r²SCAN predicts that RuCr3Nb4 [#47] has a ρ of 8.65 g/cc.
r²SCAN predicts that the 193Ir Mössbauer spectrum of La2IrPt3Al4 [P-4m2] has an isomeric shift of iridium referred to Ir metal of 0.31 mm/s.
r2SCAN+U+rVV10 predicts that Ge3VCl9 [#9] has a mean energy of the filled chlorine 3p states measured from the valence band edge of -2.85 eV.
HSE gives Sn substituting for In next to a vacancy on the In sublattice in cubic In2O3 (remark: shallow levels aren't counted) a lowest charge at which the defect is stable of -2 e.
r²SCAN gives Sn2RhNiSr [#129] a bulk modulus B0 of 89 GPa.
TM gives Hg3MgS4 [#160] (+1% uniaxial strain along [1-100]) a mean atomic volume of 25.0 Å³/atom.
r2SCAN+rVV10 predicts that C24H22I6S6 [#2] has a formation energy per atom of 0.01 eV per atom.
DFT-LDA gives a neutral vacancy on the Ta sublattice (site 1 of 2) in TaTiCrC3 [#8] (24-atom cell) a N(E) within ~0.4 eV of EF of 0.430 states/eV per atom, a total spin moment ms of the cell of 0.001 μB and a max. atomic spin moment ms of 0.001 μB.
r2SCAN+rVV10 with HSE06 band edges predicts that cubic InAs(100)/tetragonal BaO2(001) has a valence band step from BaO2 to InAs of 1.97 eV and a conduction band step from BaO2 to InAs of -1.59 eV.
r²SCAN gives Sn2CuZr [#129] a single-axis rms displacement u_rms (Zr, 0 K) of 0.038 Å, a single-axis rms displacement u_rms (Cu, 0 K) of 0.051 Å and a single-axis rms displacement u_rms (Sn, 0 K) of 0.038 Å.
r²SCAN gives Ba3Se2Te [#164] (on the lattice of Pb3Se2Te) a theoretical smallest valence-to-conduction band gap at the same k-point of 1.761 eV.
r2SCAN with HSE06 band edges gives a vacancy on the Mo sublattice in scheelite-type MoSrO4 a (2+/+) CTL above the VBM of 1.28 eV, a (2+/+) CTL below the CBM of 3.96 eV, a (+/-) CTL above the VBM of 3.12 eV and a (+/-) CTL below the CBM of 2.12 eV.
r2SCAN+U gives UCr2O6 [#162] an absolute value of eQV_zz/h at the oxygen nucleus of 3.16 MHz and a highest NQR transition frequency for O of 0.908 MHz.
r2SCAN+rVV10 predicts that perovskite GdGaO3(110) with a tetragonal TiSb2(112) overlayer (remark: this method failed a lab check: work of separation) has a W_sep of 1.38 J/m².
r2SCAN+rVV10 gives C14H14CoN2O4 [P-1] a shortest H–C distance of 1.08 Å, a shortest C–O distance of 1.26 Å, a shortest N–C distance of 1.34 Å, a smallest carbon–carbon separation d_min of 1.38 Å and a shortest Co–O distance of 2.00 Å.
MS1 gives C4H6N4O3Se2 [#2] (-1.6% biaxial strain in the (100) plane) a theoretical band gap of 3.49 eV.
r²SCAN predicts that the 99Ru Mössbauer effect in CuRu2Nb [#123] has an isomeric shift of ruthenium referred to Ru metal of -0.08 mm/s, an electric quadrupole interaction parameter eQV_zz for ruthenium of -0.37 mm/s, a zz component of the Ru electric-field-gradient tensor in its principal axis system of -4.72 ×10²¹ V/m² and a η of the EFG at Ru of 0.84.
r2SCAN+U predicts that CoAgCa2F8 [#65] has a net magnetization of 0.33 μ_B/atom.
r²SCAN predicts that monoclinic Nb2CuO6 [#14] has a formation energy per atom of -2.42 eV per atom.
r²SCAN gives USr3N4 [#13] a hole mass 3° off [101] of 1.4 m₀, a hole effective mass along the b axis of 1.5 m₀ and a hole mass 2° off [10−1] of 6.8 m₀.
r2SCAN+SOC predicts that free holes in KAsOF4 [#14] (remark: The holes are so heavy that they may hop rather than move in bands, which the calculation assumes) has a maximum PF/τ at 300 K of 4.6 ×10¹⁰ W/(m K² s), a maximum PF/τ at 600 K of 4.4 ×10¹⁰ W/(m K² s) and a maximum PF/τ at 900 K of 4.5 ×10¹⁰ W/(m K² s).
r²SCAN predicts that CdBaOSe [#186] (+1.5% biaxial strain in the (0001) plane, other dimensions held) has an ε(0) of 11.8.
SG4 gives CdHg5S2Te4 [P3m1] a Voigt–Reuss–Hill shear modulus of 13.43 GPa, an E_Hill of 36.60 GPa, an elastic stiffness constant C11 of 66.23 GPa, an elastic stiffness constant C12 of 34.30 GPa, an elastic stiffness constant C13 of 30.92 GPa and an elastic stiffness constant C33 of 74.42 GPa.
r²SCAN gives AuMo2Ti3 [#123] a reflectivity for light of wavelength 450 nm of 55 %, a reflectivity for light of wavelength 550 nm of 57 %, a reflectivity for light of wavelength 633 nm of 56 % and a reflectivity for light of wavelength 650 nm of 56 %.